According to r2SCAN, AuInCr4Se8 (F-43m) (remark: another spin order may be lower) has a total magnetic moment of 11.99 μB per formula unit.